Calculated properties

LaIr2 [Fd-3m, cubic] was studied in DFT-r2SCAN, where its intraband plasma frequency Ω_p equals 2.5 eV, its Fermi velocity v_F (rms) equals 0.40 ×10⁶ m/s, its logarithmic moment ω_ln of the Eliashberg function equals 10 meV, its Allen–Dynes root-mean-square phonon frequency ω_2 equals 12 meV, its λ⟨ω²⟩ equals 36 meV² and its phonon energy at which the cumulative electron-phonon coupling λ(ω) reaches half its total equals 9.7 meV.